DFT results

Q: What does SOGGA give for Mn2SbBi (space group R-3m) (remark: another spin order may be lower)?
A: The magnetic moment per formula unit is 7.44 μB.

Task: estimate the r2SCAN+U+rVV10 result for CuMnVO4 (space group Pnma).
Answer: total spin moment 0.00 μB per formula unit

Task: estimate the r2SCAN result for tetragonal Ti2MoSi2 (space group #127).
Answer: net moment per formula unit 0.00 μB

Q: What does r2SCAN+rVV10 give for TiVS2Te2 (space group P-6m2) (remark: another spin order may be lower)?
A: The total magnetic moment is 1.22 μB per formula unit.

Task: estimate the r2SCAN result for hexagonal BaFe2Al9 (space group #191).
Answer: magnetic moment 0.00 μB/formula unit

Q: What does r2SCAN give for cubic NbMn4Sn (space group #216)?
A: The magnetic moment per formula unit is 0.00 μB.

Q: What does r2SCAN+U give for cubic Cu2ZnMn3O8 (space group #212)?
A: The total spin moment is 9.00 μB/formula unit.

Q: What does r2SCAN+U give for monoclinic CaLaMgNbO6 (space group #4)?
A: The magnetic moment is 0.00 μB per formula unit.

Task: estimate the r2SCAN+rVV10 result for Hg6TiAs4Cl7 (space group Pa-3).
Answer: magnetic moment 0.00 μB per formula unit

Q: What does PBEsol give for orthorhombic CoNi6Cu5 (space group #71) (remark: another spin order may be lower)?
A: The total magnetic moment is 4.09 μB per formula unit.

Q: What does r2SCAN give for tetragonal Sr3CaCl4F4 (space group #99)?
A: The magnetic moment per formula unit is 0.00 μB.

Task: estimate the r2SCAN result for Bi25BO40 (space group P23).
Answer: total spin moment per formula unit 0.00 μB

Q: What does r2SCAN give for monoclinic Pd4Pt2SnSi2 (space group #6)?
A: The magnetic moment is 0.00 μB/formula unit.

Q: What does r2SCAN+rVV10 give for trigonal Lu2CuSe3Cl (space group #156)?
A: The magnetic moment is 0.00 μB/formula unit.

Task: estimate the PBEsol result for cubic Mn3Pt (space group #221).
Answer: magnetic moment per formula unit 1.61 μB

Q: What does SOGGA give for orthorhombic EuCa2Zn2 (space group #65) (remark: another spin order may be lower)?
A: The magnetic moment is 7.53 μB per formula unit.

Task: estimate the r2SCAN+rVV10 result for tetragonal AgBr2 (space group #82).
Answer: total spin moment per formula unit 0.00 μB

Q: What does r2SCAN give for Ni16CuSn3GePTeSe (space group I4mm)?
A: The total spin moment is 0.00 μB/formula unit.

Q: What does r2SCAN+rVV10 give for trigonal Sn3GeS8 (space group #164)?
A: The total magnetic moment is 0.00 μB per formula unit.

Task: estimate the r2SCAN result for Sc2Co3PtAg2 (space group Fmmm) (remark: another spin order may be lower).
Answer: magnetic moment 2.92 μB/formula unit

Task: estimate the r2SCAN result for Mg2Ga (space group P-62c).
Answer: total spin moment 0.00 μB/formula unit

Q: What does r2SCAN give for rhombohedral Ti3Ni2Zn3 (space group #166)?
A: The total magnetic moment is 0.00 μB/formula unit.

Task: estimate the r2SCAN+rVV10 result for Cs2Sn2S3 (space group P63/mmc).
Answer: total magnetic moment per formula unit 0.00 μB

Task: estimate the r2SCAN result for tetragonal ScFeCo2C (space group #123) (remark: other calculations of this phase find no net moment).
Answer: total magnetic moment 2.0 μB per formula unit

Task: estimate the HSE06+D3 result for hexagonal Pt2B (space group #194).
Answer: total magnetic moment per formula unit 0.00 Bohr magnetons

Task: estimate the r2SCAN result for ZnIrF6 (space group R-3).
Answer: total magnetic moment 1.00 μB/formula unit

Q: What does r2SCAN give for 4H-SiC?
A: The total spin moment is 0.00 μB/formula unit.

Q: What does HSE06 give for rhombohedral MnSnF6 (space group #148) (remark: the magnetic order is undecided)?
A: The total magnetic moment is 0.00 μB per formula unit.

Task: estimate the r2SCAN+rVV10 result for orthorhombic Cd5Si2As6 (space group #19).
Answer: total magnetic moment per formula unit 0.00 μB

Q: What does r2SCAN give for tetragonal Ti2C (space group #136)?
A: The net magnetic moment is 0.00 μB/formula unit.

Task: estimate the r2SCAN+D3 result for cubic Pd2HfIn (space group #225).
Answer: total magnetic moment 0.00 μB per formula unit

Q: What does r2SCAN+rVV10 give for NiFeSeTe (space group Pmm2) (remark: another spin order may be lower)?
A: The net moment is 3.18 μB/formula unit.